Pb5Te3SSe in Cm by HSE06 -> conventional cell volume 641.7 Å³, number of formula units Z 2
Sr2Ca2Zn2P2BiSb in Cm by PET-OMAD-S (machine-learned potential) -> conventional cell volume (Z = 2) 517.6 Å³